First-principles data

alpha-Bi2O11Ti4, Bi vacancy defect, under the most favorable growth conditions for the defect
functional: r²SCAN with HSE06 band edges
formation energy in the +1 charge state with the Fermi level at the valence band maximum: 2.36 eV
formation energy in the 0 charge state with the Fermi level at the valence band maximum: 4.09 eV
formation energy in the -3 charge state with the Fermi level at the valence band maximum: 7.31 eV

lisiguangite (BiCuPtS3), Pt antisite on the Bi site, under the most favorable growth conditions for the defect
functional: r²SCAN with HSE06 band edges
remark: further charges may be stable
formation energy in the -1 charge state with the Fermi level at the valence band maximum: 1.84 eV

chalcopyrite CuAlS2 in I-42d, Cu on Al's site, in the growth that favours it most
functional: r²SCAN with HSE06 band edges
formation energy in the -2 charge state with the Fermi level at the valence band maximum: 3.19 eV

half-Heusler ZrNiSn in F-43m, N on Sn's site, in the growth that favours it most
functional: r²SCAN with HSE06 band edges
remark: further charges may be stable
formation energy in the +1 charge state with the Fermi level at the valence band maximum: 5.36 eV
formation energy in the 0 charge state with the Fermi level at the valence band maximum: 5.64 eV

CSi in P3m1, #156, Si-site Ti, Wyckoff 1b, x = 1/3, y = 2/3, z = 0.6, at the chemical potential limit most favourable to the defect
functional: r²SCAN with HSE06 band edges
formation energy in the 0 charge state with the Fermi level at the valence band maximum: 2.35 eV

monoclinic HfO2, O-site H, 4e site at (0.43, 0.17, 0.66), most favorable growth conditions for the defect
functional: r²SCAN with HSE06 band edges
formation energy in the +1 charge state with the Fermi level at the valence band maximum: -3.64 eV
formation energy in the 0 charge state with the Fermi level at the valence band maximum: 1.38 eV
formation energy in the -1 charge state with the Fermi level at the valence band maximum: 6.77 eV

RbCdCl3 in Pnma, Rb vacancy, in the growth that favours it most
functional: r²SCAN+rVV10 with HSE06 band edges
remark: further charges may be stable
formation energy in the +1 charge state with the Fermi level at the valence band maximum: 1.59 eV
formation energy in the 0 charge state with the Fermi level at the valence band maximum: 1.55 eV
formation energy in the -1 charge state with the Fermi level at the valence band maximum: 3.16 eV

orthorhombic GeS2 in Fdd2, #43, S-site Cl, 16b lattice site, (x, y, z) = (0.09, 0.27, 0.41), growth limit where this defect forms most easily
functional: r²SCAN+rVV10 with HSE06 band edges
formation energy in the +1 charge state with the Fermi level at the valence band maximum: -0.83 eV
formation energy in the 0 charge state with the Fermi level at the valence band maximum: 1.03 eV
formation energy in the -1 charge state with the Fermi level at the valence band maximum: 3.28 eV

AgInSeTe in Cc, #9, Se vacancy defect, under the most favorable growth conditions for the defect
functional: r²SCAN+rVV10 with HSE06 band edges
formation energy in the +2 charge state with the Fermi level at the valence band maximum: 1.57 eV
formation energy in the 0 charge state with the Fermi level at the valence band maximum: 1.70 eV
formation energy in the -1 charge state with the Fermi level at the valence band maximum: 2.37 eV
formation energy in the -2 charge state with the Fermi level at the valence band maximum: 3.54 eV

As3Ge3Rb in Pnma, #62, Rb vacancy defect, under the most favorable growth conditions for the defect
functional: r²SCAN+rVV10 with HSE06 band edges
formation energy in the 0 charge state with the Fermi level at the valence band maximum: 0.69 eV
formation energy in the -1 charge state with the Fermi level at the valence band maximum: 0.75 eV

Bi12TiO20 in I23, Bi vacancy, in the growth that favours it most
functional: r²SCAN with HSE06 band edges
formation energy in the +2 charge state with the Fermi level at the valence band maximum: 2.19 eV
formation energy in the +1 charge state with the Fermi level at the valence band maximum: 2.76 eV
formation energy in the 0 charge state with the Fermi level at the valence band maximum: 3.88 eV
formation energy in the -3 charge state with the Fermi level at the valence band maximum: 7.35 eV

zinc tantalum oxide ZnTa2O6 in P42/mnm, #136, O self-interstitial, under the most favorable growth conditions for the defect
functional: r²SCAN with HSE06 band edges
formation energy in the 0 charge state with the Fermi level at the valence band maximum: 2.88 eV
formation energy in the -1 charge state with the Fermi level at the valence band maximum: 5.43 eV
formation energy in the -2 charge state with the Fermi level at the valence band maximum: 7.81 eV

mercury cadmium sulfide HgCd2S3 in Cmc21, #36, Hg-site Li, under the most favorable growth conditions for the defect
functional: r²SCAN+rVV10 with HSE06 band edges
remark: further charges may be stable
formation energy in the +1 charge state with the Fermi level at the valence band maximum: 0.99 eV
formation energy in the -1 charge state with the Fermi level at the valence band maximum: 1.14 eV

AlO6SbSn in P-31c, #163, Sn-site Dy, under the most favorable growth conditions for the defect
functional: r²SCAN with HSE06 band edges
remark: further charges may be stable
formation energy in the 0 charge state with the Fermi level at the valence band maximum: 2.00 eV
formation energy in the -1 charge state with the Fermi level at the valence band maximum: 3.17 eV

Sc2GeTe4 in C2/m, Ge vacancy, in the growth that favours it most
functional: r²SCAN+rVV10 with HSE06 band edges
formation energy in the 0 charge state with the Fermi level at the valence band maximum: 0.38 eV
formation energy in the -1 charge state with the Fermi level at the valence band maximum: 0.39 eV
formation energy in the -2 charge state with the Fermi level at the valence band maximum: 0.40 eV

BBa2BrO3 in P-3m1, #164, B-site Be, under the most favorable growth conditions for the defect
functional: r²SCAN with HSE06 band edges
remark: further charges may be stable
formation energy in the +1 charge state with the Fermi level at the valence band maximum: 1.10 eV
formation energy in the 0 charge state with the Fermi level at the valence band maximum: 0.99 eV
formation energy in the -1 charge state with the Fermi level at the valence band maximum: 2.35 eV